Task: estimate the r²SCAN result for La₁₂SnSi₆ in Im3̄.
Answer: Bader partial charge averaged over La sites 0.99 e, Bader partial charge averaged over Sn sites -2.12 e and Bader partial charge averaged over Si sites -1.51 e

Task: estimate the r²SCAN result for Mg2Co2Sn in P4/mbm.
Answer: net spin moment 0.0 Bohr magnetons per atom

Q: What does r²SCAN give for Na5WO4N in Cmc21?
A: The elastic stiffness C44 is 38.9 GPa, the elastic stiffness C55 is 28.1 GPa and the elastic stiffness C66 is 46.1 GPa.

Q: What does r2SCAN+U give for BaMgNiF6 in P-31c?
A: The d_NN(Mg–F) is 1.99 Å, the d_NN(Ni–F) is 2.01 Å and the d_NN(Ba–F) is 2.61 Å.

Task: estimate the r²SCAN result for Ba₈RhAu₂Sb in P2/m.
Answer: electron occupation of the 5p subshell per barium atom 6.0, occupied Ba 5p band center relative to the Fermi level -14.38 eV, electron occupation of the 4d subshell per rhodium atom 9.1, occupied Rh 4d band center relative to the Fermi level -1.80 eV, electron occupation of the 5d subshell per gold atom 9.9 and occupied Au 5d band center relative to the Fermi level -4.70 eV

Task: estimate the r2SCAN + SOC result for Fe₃PtAs₄ in Pm.
Answer: MCA constant 1.20 MJ/m³, magnetic anisotropy ΔE 0.31 meV per magnetic atom, magnetocrystalline anisotropy field μ₀H_A 14 T, magnetic hardness parameter 5.85, upper bound on (BH)_max 9 kJ/m³ and magnetic polarization J (spin only) 0.21 T

In the lab, RhSn2 (CoGe2 type) shows a density of 9.39 g/cm³ (low-temperature form).
Q: What does r²SCAN give for RhSn2 in Cmce?
A: The G-modulus is 52.9 GPa, the Young's modulus (Y) is 138 GPa, the Poisson ratio is 0.30, the crystallographic density D_x is 9.19 g/cc, the bulk modulus B is 116 GPa and the universal anisotropy index A^U is 0.01.

Task: estimate the r²SCAN result for neutral interstitial boron (Bᵢ) in CoPd₈ in I4/mmm (27-atom supercell).
Answer: largest displacement of a host atom 0.086 Å

Task: estimate the r²SCAN result for SrPt₃In₃ in Pmmn.
Answer: G-modulus 24.1 GPa, Young's modulus (Y) 67.2 GPa, Poisson ratio 0.39, crystallographic density D_x 11.1 g/cc, bulk modulus B 102 GPa and universal anisotropy index A^U 0.82

Task: estimate the r²SCAN result for the interface between Ni₂Si and InAs(100).
Answer: specific interface energy γ_i 1.36 J m⁻²

Task: estimate the r²SCAN result for an electron trapped by its own lattice distortion in Na₈GeAs₄ in Fd3̄m (remark: no self-trapped carrier was found).
Answer: trapping energy 0.00 eV

Q: What does r²SCAN give for NbW₂Si₆ in C222?
A: The maximum ρλ over the transport axes is 48.9 ×10⁻¹⁶ Ω m².

Q: What does r²SCAN give for Mn₅Co₃ in Cmmm?
A: The imaginary part of the interband dielectric function at 3 eV is 21 and the imaginary part of the interband dielectric function at 5 eV is 6.9.

Task: estimate the r2SCAN+rVV10 result for Li₄In₄Sn in I4/mmm.
Answer: calculated bandgap energy 0.0 eV

Task: estimate the r2SCAN+D3(BJ) result for C₁₄H₄S₁₂ in P1̄ (P = 4 GPa).
Answer: lowest optical phonon frequency at Γ (imaginary shown as negative) 67.75 1/cm

Q: What does HSE06 give for PbZrS₃ in Pnma?
A: The calculated bandgap energy is 2.0 eV.

Q: What does r²SCAN give for KAgSeO₄ in P31c?
A: The average QTAIM atomic volume of K is 21.2 Å³, the average QTAIM atomic volume of Ag is 22.7 Å³, the average QTAIM atomic volume of Se is 8.5 Å³ and the average QTAIM atomic volume of O is 17.0 Å³.

Task: estimate the HSE06 result for TaMnSe₅ in P2₁/m (-0.75% axial strain in the [010] direction) (remark: not the ground state).
Answer: net spin moment 0.6 Bohr magnetons per atom

Q: What does r2SCAN+SOC give for Heusler YPd₂Sn (P = 7.5 GPa)?
A: The electronic density of states near the Fermi level (within about 0.2 eV) is 0.462 states/eV per atom and the mean Fermi speed is 5.254 10⁵ m/s.

Task: estimate the r2SCAN+rVV10 result for Ge₁₅Te₁₅S₇₀ glass (at.%) (remark: a learned potential made the glass).
Answer: mass density ρ_m 3.07 g/cc

Q: What does r2SCAN+rVV10 give for C₈H₈Cu₂N₈ in P2₁/c?
A: The elastic stiffness C11 is 47.0 GPa, the elastic stiffness C12 is 21.1 GPa, the elastic stiffness C13 is 45.9 GPa, the elastic stiffness C22 is 40.7 GPa, the elastic stiffness C23 is 28.9 GPa and the elastic stiffness C33 is 62.7 GPa.

Q: What does r2SCAN+rVV10 give for C12H9ClN2O4 in P-1?
A: The G-modulus is 5.6 GPa, the Young's modulus (Y) is 14.9 GPa, the Poisson ratio is 0.34, the crystallographic density D_x is 1.68 g/cc, the bulk modulus B is 13.9 GPa and the universal anisotropy index A^U is 11.

Q: What does r2SCAN and r2SCAN+rVV10 give for MgCl2·H2O in Pnma?
A: The max. polar LO freq. is 3668 1/cm.

Task: estimate the r²SCAN result for the interface between NbB and AlGaN₂(0001̄).
Answer: specific interface energy γ_i 1.50 J m⁻²